MnSnF6 (R-3)
functional: r2SCAN+U
ΔE$_{hull}$: 0.0 meV/atom
density ρ: 4.13 g/cm^3
energy of formation including the spin-orbit interaction: -2.847 eV per atom
expt.: density = 3.99 g/cm³ (LiSbF6 type, from X-ray cell)

tetragonal Lu$_{2}$Ge$_{2}$O$_{7}$
functional: DFT-r2SCAN
ΔE$_{hull}$: 18 meV/atom
crystal binding energy relative to isolated atoms: 6.12 eV per atom
density ρ: 7.29 g/cm^3

Cs2Ag2PuTe4 (C2/m)
functional: r2SCAN+rVV10
ΔE$_{hull}$: 0.0 meV/atom
crystal binding energy relative to isolated atoms: 3.37 eV per atom
density ρ: 6.51 g/cm^3
energy of formation including the spin-orbit interaction: -0.970 eV per atom

orthorhombic CoZn$_{3}$O$_{4}$ (No. 31)
functional: r2SCAN+U
ΔE$_{hull}$: 5 meV/atom
density ρ: 5.58 g/cm^3

tetragonal AuRb$_{2}$Br$_{5}$ (No. 107)
functional: r2SCAN+rVV10
ΔE$_{hull}$: 28 meV/atom
crystal binding energy relative to isolated atoms: 2.72 eV per atom
density ρ: 4.65 g/cm^3
energy of formation including the spin-orbit interaction: -1.109 eV per atom

triclinic Rb$_{4}$B$_{9}$Se$_{9}$ (No. 2)
functional: DFT-r2SCAN
ΔE$_{hull}$: 0.0 meV/atom
crystal binding energy relative to isolated atoms: 4.40 eV per atom
density ρ: 3.42 g/cm^3

cubic K$_{3}$P$_{6}$N$_{11}$ (No. 213)
functional: DFT-r2SCAN
ΔE$_{hull}$: 0.0 meV/atom
crystal binding energy relative to isolated atoms: 4.54 eV per atom
density ρ: 2.69 g/cm^3

monoclinic V$_{3}$AgO$_{8}$ (No. 11)
functional: DFT-r2SCAN
ΔE$_{hull}$: 0.0 meV/atom
crystal binding energy relative to isolated atoms: 5.53 eV per atom
density ρ: 4.32 g/cm^3

monoclinic GaTeI$_{7}$ (No. 7)
functional: r2SCAN+rVV10
ΔE$_{hull}$: 4 meV/atom
crystal binding energy relative to isolated atoms: 2.05 eV per atom
density ρ: 4.47 g/cm^3
energy of formation including the spin-orbit interaction: -0.301 eV per atom

tetragonal Mg$_{2}$K$_{3}$H$_{7}$ (No. 139)
functional: DFT-r2SCAN
ΔE$_{hull}$: 0.0 meV/atom
crystal binding energy relative to isolated atoms: 2.22 eV per atom
density ρ: 1.67 g/cm^3

trigonal AlInCdCl$_{6}$ (No. 149)
functional: r2SCAN+rVV10
ΔE$_{hull}$: 59 meV/atom
crystal binding energy relative to isolated atoms: 3.22 eV per atom
density ρ: 3.13 g/cm^3

Na2CaOsCl8 (P2/m)
functional: r2SCAN+rVV10
ΔE$_{hull}$: 62 meV/atom
crystal binding energy relative to isolated atoms: 3.61 eV per atom
density ρ: 3.11 g/cm^3
energy of formation including the spin-orbit interaction: -1.650 eV per atom

orthorhombic LiHfCO$_{7}$P (No. 31)
functional: DFT-r2SCAN
ΔE$_{hull}$: 56 meV/atom
crystal binding energy relative to isolated atoms: 6.06 eV per atom
density ρ: 3.10 g/cm^3
energy of formation including the spin-orbit interaction: -2.527 eV per atom

monoclinic La$_{2}$SiO$_{5}$ (No. 14)
functional: DFT-r2SCAN
ΔE$_{hull}$: 0.0 meV/atom
crystal binding energy relative to isolated atoms: 6.95 eV per atom
density ρ: 5.46 g/cm^3

tetragonal AgBaTeCl (No. 129)
functional: r2SCAN+rVV10
ΔE$_{hull}$: 2 meV/atom
crystal binding energy relative to isolated atoms: 4.01 eV per atom
density ρ: 5.93 g/cm^3
energy of formation including the spin-orbit interaction: -1.703 eV per atom

orthorhombic Pr3IrO7 (Cmcm)
functional: DFT-r2SCAN
remark: 4f levels left out
ΔE$_{hull}$: 6 meV/atom
density ρ: 7.70 g/cm^3
non-4f contribution to the total magnetic moment: 0.00 μB per formula unit
energy of formation including the spin-orbit interaction: -2.762 eV per atom

triclinic WGdO$_{4}$Br (No. 2)
functional: DFT-r2SCAN
ΔE$_{hull}$: 0.0 meV/atom
crystal binding energy relative to isolated atoms: 6.24 eV per atom
density ρ: 6.29 g/cm^3
energy of formation including the spin-orbit interaction: -2.706 eV per atom

monoclinic GeSeBr (No. 12)
functional: r2SCAN+rVV10
ΔE$_{hull}$: 22 meV/atom
crystal binding energy relative to isolated atoms: 3.16 eV per atom
density ρ: 4.09 g/cm^3

triclinic C$_{7}$H$_{14}$NNaO$_{9}$P$_{2}$ (No. 2)
functional: r2SCAN+rVV10
ΔE$_{hull}$: 149 meV/atom
crystal binding energy relative to isolated atoms: 4.59 eV per atom
density ρ: 1.83 g/cm^3

Li2AgHgF8 (P-1)
functional: DFT-r2SCAN
ΔE$_{hull}$: 16 meV/atom
crystal binding energy relative to isolated atoms: 3.01 eV per atom
density ρ: 5.20 g/cm^3
energy of formation including the spin-orbit interaction: -1.891 eV per atom

tetragonal PaNS (No. 129)
functional: DFT-r2SCAN
ΔE$_{hull}$: 0.0 meV/atom
crystal binding energy relative to isolated atoms: 6.82 eV per atom
density ρ: 9.36 g/cm^3
energy of formation including the spin-orbit interaction: -2.139 eV per atom

monoclinic KCm$_{2}$NbO$_{6}$ (No. 12)
functional: DFT-r2SCAN
ΔE$_{hull}$: 0.0 meV/atom
crystal binding energy relative to isolated atoms: 6.35 eV per atom
density ρ: 8.03 g/cm^3
net magnetic moment: 0.00 μB per formula unit
energy of formation including the spin-orbit interaction: -3.148 eV per atom

orthorhombic CdGdCsSe$_{3}$ (No. 63)
functional: r2SCAN+rVV10
ΔE$_{hull}$: 0.0 meV/atom
crystal binding energy relative to isolated atoms: 4.01 eV per atom
density ρ: 5.63 g/cm^3
expt.: density = 5.621 g/cm³ (orthorhombic, 153 K, calculated from X-ray cell)

tetragonal In$_{2}$CuNaS$_{4}$ (No. 82)
functional: DFT-r2SCAN
ΔE$_{hull}$: 52 meV/atom
crystal binding energy relative to isolated atoms: 3.52 eV per atom
density ρ: 3.89 g/cm^3